Calculated properties

According to r2SCAN meta-GGA, Y3CoAl3Ge2 (space group P-62m) has a modulus of rigidity (G) of 74.7 GPa, a Young's modulus E of 178 GPa, a Poisson's ratio ν of 0.19, a density ρ of 5.32 g/cc, a bulk modulus (K) of 96.5 GPa and an elastic anisotropy (universal index) of 0.34.

According to r2SCAN meta-GGA, NaSn2(AsO4)3 (space group R-3c) has a modulus of rigidity (G) of 46.3 GPa, a Young's modulus E of 120 GPa, a Poisson's ratio ν of 0.30, a density ρ of 4.22 g/cc, a bulk modulus (K) of 95.7 GPa and an elastic anisotropy (universal index) of 0.27.

At the r2SCAN meta-GGA level, tetragonal ordered Na0.5Li0.5ZnAs (space group I-42d) shows a modulus of rigidity (G) of 30 GPa and a Young's modulus E of 76 GPa.

At the r2SCAN meta-GGA level, full-Heusler TiFe2Si shows a modulus of rigidity (G) of 171 GPa and a Young's modulus E of 419 GPa.

At the r2SCAN meta-GGA level, orthorhombic HfSc3 (space group Imm2) shows a modulus of rigidity (G) of 42.2 GPa, a Young's modulus E of 105 GPa, a Poisson's ratio ν of 0.24, a density ρ of 5.43 g/cc, a bulk modulus (K) of 67.6 GPa and an elastic anisotropy (universal index) of 0.02.

According to r2SCAN meta-GGA, Hf2C (space group P42/mnm) has a modulus of rigidity (G) of 107 GPa and a Young's modulus E of 269 GPa.

According to r2SCAN meta-GGA, trigonal Ca4As2O9 (space group P-3c1) has a modulus of rigidity (G) of 51 GPa and a Young's modulus E of 135 GPa.

At the r2SCAN meta-GGA level, rhombohedral CdTi4As6O24 (space group R-3) shows a modulus of rigidity (G) of 43 GPa and a Young's modulus E of 104 GPa.

According to r2SCAN meta-GGA, Li2PdH2 (space group I4/mmm) has a modulus of rigidity (G) of 32.8 GPa, a Young's modulus E of 80.1 GPa, a Poisson's ratio ν of 0.22, a density ρ of 4.15 g/cc, a bulk modulus (K) of 47.3 GPa and an elastic anisotropy (universal index) of 0.26.

Experimentally, Ca2Mn(AsO4)2·2H2O (P21/c) has a density of 3.67 g/cm³ (brandtite). According to r2SCAN+U, monoclinic Ca2Mn(AsO4)2·2H2O (space group P21/c) has a modulus of rigidity (G) of 37.9 GPa, a Young's modulus E of 97.6 GPa, a Poisson's ratio ν of 0.29, a density ρ of 3.62 g/cc, a bulk modulus (K) of 75.7 GPa and an elastic anisotropy (universal index) of 0.36.

At the r2SCAN meta-GGA level, YAg2Zn3 (space group P6/mmm) shows a modulus of rigidity (G) of 42.8 GPa, a Young's modulus E of 112 GPa, a Poisson's ratio ν of 0.30, a density ρ of 7.74 g/cc, a bulk modulus (K) of 94.8 GPa and an elastic anisotropy (universal index) of 0.14.

At the r2SCAN meta-GGA level, monoclinic ordered ZnSiAs1.5P0.5 (space group C2) shows a modulus of rigidity (G) of 51 GPa and a Young's modulus E of 127 GPa.

According to r2SCAN meta-GGA, tetragonal CoLa4 (space group I41/amd) has a modulus of rigidity (G) of 13.5 GPa, a Young's modulus E of 35.1 GPa, a Poisson's ratio ν of 0.30, a density ρ of 6.20 g/cc, a bulk modulus (K) of 29.5 GPa and an elastic anisotropy (universal index) of 0.10.

At the r2SCAN meta-GGA level, tetragonal BiAu5Mg4 (space group P4/mmm) shows a modulus of rigidity (G) of 21.2 GPa, a Young's modulus E of 58.9 GPa, a Poisson's ratio ν of 0.39, a density ρ of 11.4 g/cc, a bulk modulus (K) of 86.2 GPa and an elastic anisotropy (universal index) of 0.87.

At the r2SCAN+U level, triclinic AlFe4CoCs4Ge6O24 (space group P-1) shows a modulus of rigidity (G) of 16 GPa and a Young's modulus E of 41 GPa.

According to r2SCAN+rVV10, Ag2SnGeTe4 (space group Fmm2) has a modulus of rigidity (G) of 12.6 GPa, a Young's modulus E of 33.8 GPa, a Poisson's ratio ν of 0.34, a density ρ of 6.01 g/cc and a bulk modulus (K) of 32.8 GPa.

At the r2SCAN meta-GGA level, Ni2Au3Zn4 (space group C2/m) shows a modulus of rigidity (G) of 37.5 GPa, a Young's modulus E of 104 GPa, a Poisson's ratio ν of 0.38, a density ρ of 12.7 g/cc, a bulk modulus (K) of 148 GPa and an elastic anisotropy (universal index) of 1.5.

Experiment gives FeAsSe (arsenopyrite type, P21/c) a density of 7.24 g/cm³ (298 K, X-ray density). At the r2SCAN meta-GGA level, monoclinic FeAsSe (space group P21) shows a modulus of rigidity (G) of 111 GPa, a Young's modulus E of 260 GPa, a Poisson's ratio ν of 0.18, a density ρ of 7.37 g/cc, a bulk modulus (K) of 133 GPa and an elastic anisotropy (universal index) of 0.25.

At the r2SCAN+rVV10 level, Cu2ScSb2O4Se2 (space group I4/mmm) shows a modulus of rigidity (G) of 50.4 GPa, a Young's modulus E of 125 GPa, a Poisson's ratio ν of 0.25, a density ρ of 6.42 g/cc, a bulk modulus (K) of 76.1 GPa and an elastic anisotropy (universal index) of 0.98.

At the r2SCAN+U level, mawbyite (PbFe2As2O10H2) shows a modulus of rigidity (G) of 46 GPa and a Young's modulus E of 120 GPa.

At the r2SCAN meta-GGA level, SrAg2AlSi (space group Imm2) shows a modulus of rigidity (G) of 32.3 GPa, a Young's modulus E of 84.1 GPa, a Poisson's ratio ν of 0.30, a density ρ of 5.62 g/cc, a bulk modulus (K) of 70.0 GPa and an elastic anisotropy (universal index) of 0.38.

At the r2SCAN meta-GGA level, Li2CuVSe2S2 (space group Cmm2) shows a modulus of rigidity (G) of 9 GPa and a Young's modulus E of 22 GPa.

At the GGA-PBEsol level, rhombohedral Ta7Ca6N14 (space group R-3) shows a modulus of rigidity (G) of 142 GPa and a Young's modulus E of 344 GPa.

At the r2SCAN meta-GGA level, monoclinic ZnAgCa (space group C2/m) shows a modulus of rigidity (G) of 17.5 GPa, a Young's modulus E of 47.3 GPa, a Poisson's ratio ν of 0.35, a density ρ of 5.41 g/cc, a bulk modulus (K) of 52.2 GPa and an elastic anisotropy (universal index) of 0.49.

At the r2SCAN meta-GGA level, rhombohedral AuPtPd2 (space group R-3m) shows a modulus of rigidity (G) of 49.6 GPa, a Young's modulus E of 137 GPa, a Poisson's ratio ν of 0.38, a density ρ of 16.1 g/cc, a bulk modulus (K) of 193 GPa and an elastic anisotropy (universal index) of 0.84.

At the r2SCAN meta-GGA level, orthorhombic AlZn2PdRh2Zr3 (space group Amm2) shows a modulus of rigidity (G) of 40.9 GPa, a Young's modulus E of 112 GPa, a Poisson's ratio ν of 0.37, a density ρ of 8.06 g/cc, a bulk modulus (K) of 148 GPa and an elastic anisotropy (universal index) of 2.2.

At the r2SCAN meta-GGA level, NaCl-type calcium telluride shows a modulus of rigidity (G) of 26 GPa and a Young's modulus E of 65 GPa.

At the r2SCAN meta-GGA level, tetragonal PtMgLaGe2 (space group I-4m2) shows a modulus of rigidity (G) of 57.0 GPa, a Young's modulus E of 144 GPa, a Poisson's ratio ν of 0.26, a density ρ of 8.35 g/cc, a bulk modulus (K) of 99.9 GPa and an elastic anisotropy (universal index) of 0.09.

According to r2SCAN meta-GGA, trigonal Al2ZnAu2Y (space group P-3m1) has a modulus of rigidity (G) of 29.6 GPa, a Young's modulus E of 80.9 GPa, a Poisson's ratio ν of 0.37, a density ρ of 8.94 g/cc, a bulk modulus (K) of 97.8 GPa and an elastic anisotropy (universal index) of 1.9.

At the r2SCAN meta-GGA level, orthorhombic Al4Ca7Ge6 (space group Amm2) shows a modulus of rigidity (G) of 38 GPa and a Young's modulus E of 91 GPa.

At the r2SCAN+U level, triclinic Ni9O10 (space group P-1) shows a modulus of rigidity (G) of 97.8 GPa, a Young's modulus E of 250 GPa, a Poisson's ratio ν of 0.28, a density ρ of 6.39 g/cc, a bulk modulus (K) of 188 GPa and an elastic anisotropy (universal index) of 0.13.

According to r2SCAN meta-GGA, Sr5Ag (space group P4/mmm) has a modulus of rigidity (G) of 6.4 GPa, a Young's modulus E of 16.9 GPa, a Poisson's ratio ν of 0.32, a density ρ of 3.24 g/cc, a bulk modulus (K) of 15.5 GPa and an elastic anisotropy (universal index) of 5.6.